Computed values

NaGe3P3 (Pmc21) / r2SCAN+SOC / undoped a-axis Seebeck coefficient at 900 K: -499 uV/K / Seebeck coefficient along b at zero doping and T = 900 K: -350 uV/K / S_c (undoped, 900 K): -244 uV/K